* EuGe2-type CaSi2 (P-3m1): anisotropic Eliashberg theory in r2SCAN anisotropic Eliashberg Tc (r2SCAN) 0.0 K; vs measured: CaSi2 (α-ThSi2 type, I41/amd): superconducting temperature = 1.58 K